With r2SCAN, we obtain for Sc₅N₄ (scandium nitride) (R-3m, No. 166) a total spin moment of 0.00 μB/formula unit.

With r2SCAN, we obtain for Y2CoGe3 (Pmm2) a total spin moment of 0.00 μB/formula unit.